compound, space group, system, theory, remark, result
laurionite-type barium hydroxide iodide, -, electrons as charge carriers, HSE06 with spin–orbit coupling, -, largest ratio of power factor to scattering time at 300 K 5.6 ×10¹⁰ W/(m K² s); largest ratio of power factor to scattering time at 600 K 16 ×10¹⁰ W/(m K² s); largest ratio of power factor to scattering time at 900 K 28 ×10¹⁰ W/(m K² s)
PbCl2-type barium chlorobromide, -, -, HSE06, -, calculated band gap 5.61 eV
ordered MgTe0.5Se0.5, "Cm, no. 8", "nitrogen-for-tellurium substitution, 2a position with (x, y, z) = (0.67, 0, 0.53)", r²SCAN+rVV10 with HSE06 band edges, further charges may be stable, PL band width W(300 K) for electron capture by the 0 state 0.40 eV
SnNpLi2Br8, "P-1, no. 2", -, r²SCAN+U, -, lithium electric field gradient (V_zz) 0.073 ×10²¹ V/m²; asymmetry parameter η of the Li EFG tensor 0.47; size of the Li NMR quadrupolar coupling C_Q 0.070 MHz; frequency of the uppermost Li NQR line 0.036 MHz; tin electric field gradient (V_zz) -7.71 ×10²¹ V/m²; asymmetry parameter η of the Sn EFG tensor 0.79